crystal  symmetry  method  HSE06 hole DOS mass [m_e]
Zn2SiO4  I-42d  HSE06 with spin-orbit coupling where it matters, at 300 K  14.98